When tetragonal titanium platinum oxide TiPtO4 [No. 109] is calculated with HSE06, the calculated band gap is 2.34 eV.

We ran r2SCAN on hexagonal hafnium oxide Hf3O [No. 182] and found that its maximum ρλ over the transport axes is 40.0 ×10⁻¹⁶ Ω m².

We ran r²SCAN+U on hexagonal manganese molybdenum oxide Mn2Mo3O8 [No. 186] and found that its percent a-axis strain at 1% volumetric strain is 0.25 and its linear strain along c (%) per 1% increase in volume is 0.49.

When holes in triclinic Bi3W2SbO12 [No. 1] is calculated with HSE06+SOC, the Seebeck coefficient α for a doping density of 1e+18/cm³ at 600 K is 718 μV K⁻¹, the Seebeck coefficient α for a doping density of 1e+19/cm³ at 600 K is 520 μV K⁻¹, the Seebeck coefficient α for a doping density of 1e+20/cm³ at 600 K is 321 μV K⁻¹ and the Seebeck coefficient α for a doping density of 1e+21/cm³ at 600 K is 123 μV K⁻¹.

We ran PBEsol on cubic Pd-Cu-In compound Pd4CuIn [No. 216] and found that its calculated band gap is 0.00 eV.

When orthorhombic rubidium gallium hydride RbGaH2 [No. 62] (evaluated at temperature T = 300 K) is calculated with r2SCAN, the κ-weighted median phonon group velocity for transport along the least conductive direction is 1.2 km s⁻¹ and the median lifetime of the phonons responsible for heat conduction along the hardest heat-flow direction is 9.7 ps.

When Y2NiIrSi4 [Amm2] is calculated with r2SCAN, the shear modulus is 56.2 GPa, the E is 148 GPa, the Poisson ratio is 0.32, the crystallographic density Dx is 6.60 g/cm^3, the bulk modulus under hydrostatic loading is 132 GPa and the A^U is 0.39.

When trigonal Mg-In compound Mg2In7 [No. 162] is calculated with r2SCAN, the reflectance at 450 nm is 89 %, the reflectance at 550 nm is 88 %, the reflectance at 633 nm is 87 % and the reflectance at 650 nm is 87 %.

When hexagonal ytterbium manganese oxide YbMnO3 [No. 185] is calculated with r²SCAN+U, the n(Yb 5d) per atom summed over filled states is 1.2, the occupied Yb 5d band center relative to the valence band maximum is -3.58 eV, the n(Yb 4f) per atom summed over filled states is 13, the occupied Yb 4f band center relative to the valence band maximum is -1.43 eV, the n(Mn 3d) per atom summed over filled states is 4.9 and the occupied Mn 3d band center relative to the valence band maximum is -3.22 eV.

We ran r2SCAN on TiNbC [P3m1] and found that its modulus of the niobium nuclear quadrupole coupling e²Qq/h is 16.7 MHz, its highest Nb NQR frequency is 2.78 MHz, its electric field gradient Vzz at C is 0.06 ×10²¹ V/m² and its electric field gradient asymmetry η at the carbon nucleus is 0.00.

We ran PBEsol+SOC on Y3Ir2AuIn3 [P-62m] and found that its highest phonon energy ħω_max is 23 meV.

We ran HSE03 on the (001) facet of orthorhombic Mg-Pd-Ga compound Mg3Pd3Ga2 [No. 63] (13.1 Å thick film) and found that its work function Φ is 4.32 eV.

We ran r2SCAN on triclinic lanthanum silicide La2Si3 [No. 2] and found that its PDOS(EF) of lanthanum 5d orbitals per eV per atom of La is 0.65, its PDOS(EF) of lanthanum 4f orbitals per eV per atom of La is 0.073 and its PDOS(EF) of silicon 3p orbitals per eV per atom of Si is 0.22.

We ran r2SCAN on Pb3SnS2Se2 [Cmmm] (at 2 GPa) and found that its lowest zone-center optical phonon frequency (negative if imaginary) is -83.17 cm⁻¹.

When N on the O site in monoclinic BaSrMgSi2O7 [No. 4] (Wyckoff position 2a at (0.35, 0.33, 0.74), chemical potentials most favourable to the defect) is calculated with r²SCAN with HSE06 band edges, the E_form at the VBM (q = +1) is 1.25 eV, the E_form at the VBM (q = 0) is 2.30 eV and the E_form at the VBM (q = -1) is 4.87 eV.

We ran r²SCAN+U on monoclinic BaCo3(P2O7)2 [No. 14] and found that its convex hull distance ΔE_hull is 0.0 meV/atom and its crystallographic density Dx is 4.13 g/cm^3.

When monoclinic Zn-In-Ga compound ZnIn2Ga3 [No. 8] is calculated with r2SCAN, the interband imaginary permittivity ε″ at 3 eV is 8.0 and the interband imaginary permittivity ε″ at 5 eV is 1.6.

When unstrained IrO2 (rutile, P42/mnm) is measured, the band gap is 0 eV (metallic, no gap). We ran LDA on tetragonal iridium oxide IrO2 [No. 136] (+1% uniaxial deformation along [100]) and found that its calculated band gap is 0.00 eV.

We ran HSE06+SOC on electrons in triclinic calcium phosphide CaP3 [No. 2] and found that its Seebeck coefficient α for a doping density of 1e+18/cm³ at 300 K is -279 μV K⁻¹, its Seebeck coefficient α for a doping density of 1e+19/cm³ at 300 K is -117 μV K⁻¹ and its Seebeck coefficient α for a doping density of 1e+20/cm³ at 300 K is -34 μV K⁻¹.

We ran PET-OMat-S (machine-learned potential) on Co3Cu3Al2 [Amm2] and found that its lowest zone-center optical phonon frequency (negative if imaginary) is 104.3 cm⁻¹.

We ran PBEsol on Cu on the Zn site in monoclinic Ba-Zn-Sn compound BaZnSn2 [No. 15] (1 of 8 replaced) and found that its electronic DOS in a window of about ±0.4 eV centered on the Fermi energy is 0.309 states/eV per atom.

We ran r²SCAN shifted to the HSE06 gap on NiAlCr4S8 [F-43m] and found that its direct optical absorption coefficient α at λ = 589 nm is 6.0 per μm and its theoretical maximum power conversion efficiency of a 0.5 μm thick solar cell from direct absorption is 21.8 %.

We ran PET-OMat-S (machine-learned potential) on monoclinic In2SSe2 [No. 9] and found that its Voigt–Reuss–Hill shear modulus is 11.24 GPa, its VRH-averaged elastic modulus E is 27.88 GPa, its Poisson's ratio (Voigt–Reuss–Hill average) is 0.241, its longitudinal wave velocity of the polycrystalline aggregate is 2.677 km s⁻¹, its transverse sound velocity vt of the polycrystalline aggregate is 1.564 km s⁻¹ and its elastic-constant Debye temperature TD is 165.6 K.

We ran r2SCAN on Sc3PtCu2 [P-3m1] and found that its unscreened plasma frequency is 4.19 eV, its root mean square (RMS) electron velocity on the Fermi surface is 4.32 ×10⁵ m/s, its resistivity–mean free path product (ρλ) is 12.7 ×10⁻¹⁶ Ω m², its plasma frequency along the direction where it is lowest is 4.17 eV, its maximum Drude plasma frequency is 4.25 eV and its ρλ product along the best axis is 12.4 ×10⁻¹⁶ Ω m².